Simulation summary

* (11-20) Chevrel-phase TlMo$_6$S$_8$ surface, S-terminated, with MoS beneath: DFT (r2SCAN) work function Φ 5.10 eV
* TaS$_2$ in No. 194: r2SCAN+rVV10 real permittivity ε′ at 633 nm 8.4, dielectric loss factor ε″ at 633 nm wavelength 2.4